At the DFT (r2SCAN) level, RhCu2Zn3 [Cmmm] shows an energy above hull of 47 meV/atom, a cohesive energy of 3.17 eV/atom, a states at Fermi level of 0.33 per eV per atom, an unenhanced Sommerfeld coefficient of 4.68 mJ/(mol K²) and a density of 9.21 g/cm³.
At the DFT (r2SCAN) level, ScNiSn2 [Cmcm] shows an energy above hull of 82 meV/atom, a cohesive energy of 4.20 eV/atom, a states at Fermi level of 0.44 per eV per atom, an unenhanced Sommerfeld coefficient of 4.12 mJ/(mol K²), a density of 7.26 g/cm³ and a formation energy with spin-orbit coupling of -0.402 eV/atom.
According to DFT (r2SCAN), YZrCo2 [P4/mmm] has an energy above hull of 0.0 meV/atom, a cohesive energy of 5.04 eV/atom, a states at Fermi level of 0.46 per eV per atom, an unenhanced Sommerfeld coefficient of 4.36 mJ/(mol K²) and a density of 6.90 g/cm³.
At the DFT (r2SCAN) level, Pd2Ag2Al [I4/mmm] shows an energy above hull of 0.0 meV/atom, a cohesive energy of 4.00 eV/atom, a states at Fermi level of 0.23 per eV per atom, an unenhanced Sommerfeld coefficient of 2.75 mJ/(mol K²) and a density of 9.76 g/cm³.
According to DFT (r2SCAN), Ba3Pt4In7 [C2/m] has an energy above hull of 60 meV/atom, a cohesive energy of 3.97 eV/atom, a states at Fermi level of 0.41 per eV per atom, an unenhanced Sommerfeld coefficient of 13.6 mJ/(mol K²), a density of 9.43 g/cm³ and a formation energy with spin-orbit coupling of -0.691 eV/atom.
At the r²SCAN+rVV10 level, La6Si2AsTe3 [C2/m] shows an energy above hull of 4 meV/atom, a cohesive energy of 5.36 eV/atom, a states at Fermi level of 0.24 per eV per atom, an unenhanced Sommerfeld coefficient of 6.7 mJ/(mol K²), a density of 5.81 g/cm³ and a formation energy with spin-orbit coupling of -1.559 eV/atom.
According to DFT (r2SCAN), CaPdSi [P2_13] has an energy above hull of 44 meV/atom, a cohesive energy of 4.40 eV/atom, a states at Fermi level of 0.22 per eV per atom, an unenhanced Sommerfeld coefficient of 1.53 mJ/(mol K²) and a density of 4.53 g/cm³.
According to DFT (r2SCAN), LaRh2Cu4 [I4/mmm] has an energy above hull of 111 meV/atom, a cohesive energy of 4.54 eV/atom, a states at Fermi level of 0.40 per eV per atom, an unenhanced Sommerfeld coefficient of 6.65 mJ/(mol K²) and a density of 9.35 g/cm³.
At the DFT (r2SCAN) level, Zr2CoSb [P2_1/m] shows an energy above hull of 81 meV/atom, a cohesive energy of 5.23 eV/atom, a states at Fermi level of 0.59 per eV per atom, an unenhanced Sommerfeld coefficient of 5.60 mJ/(mol K²), a density of 7.55 g/cm³ and a formation energy with spin-orbit coupling of -0.569 eV/atom.
According to DFT (r2SCAN), BaNi3Sb2 [C2/m] has an energy above hull of 63 meV/atom, a cohesive energy of 3.95 eV/atom, a states at Fermi level of 0.60 per eV per atom, an unenhanced Sommerfeld coefficient of 8.52 mJ/(mol K²), a density of 7.33 g/cm³ and a formation energy with spin-orbit coupling of -0.436 eV/atom.
According to DFT (r2SCAN), Ir3Zn22 [C2/m] has an energy above hull of 0.0 meV/atom, a cohesive energy of 2.34 eV/atom, a states at Fermi level of 0.27 per eV per atom, an unenhanced Sommerfeld coefficient of 16.2 mJ/(mol K²), a density of 9.25 g/cm³ and a formation energy with spin-orbit coupling of -0.183 eV/atom.
At the r²SCAN+U level, In2VF4 [Pbam] shows an energy above hull of 83 meV/atom, a states at Fermi level of 0.02 per eV per atom, an unenhanced Sommerfeld coefficient of 0.35 mJ/(mol K²) and a density of 4.68 g/cm³.
According to DFT (r2SCAN), Hf2Ru5GeB2 [P4/mbm] has an energy above hull of 0.0 meV/atom, a cohesive energy of 6.77 eV/atom, a states at Fermi level of 0.35 per eV per atom, an unenhanced Sommerfeld coefficient of 8.2 mJ/(mol K²), a density of 12.08 g/cm³ and a formation energy with spin-orbit coupling of -0.724 eV/atom.
At the DFT (r2SCAN) level, BaIrSn [C2/m] shows an energy above hull of 21 meV/atom, a cohesive energy of 4.70 eV/atom, a states at Fermi level of 0.41 per eV per atom, an unenhanced Sommerfeld coefficient of 2.91 mJ/(mol K²), a density of 8.63 g/cm³ and a formation energy with spin-orbit coupling of -0.555 eV/atom.
According to DFT (r2SCAN), Mn3RuN [Pmmm] has an energy above hull of 61 meV/atom, a cohesive energy of 4.45 eV/atom, a states at Fermi level of 0.54 per eV per atom, an unenhanced Sommerfeld coefficient of 6.40 mJ/(mol K²) and a density of 7.85 g/cm³.
According to r²SCAN+U+rVV10, MnVI6 [C2/m] has an energy above hull of 88 meV/atom, a states at Fermi level of 0.73 per eV per atom, an unenhanced Sommerfeld coefficient of 13.84 mJ/(mol K²), a density of 5.08 g/cm³ and a formation energy with spin-orbit coupling of -0.523 eV/atom.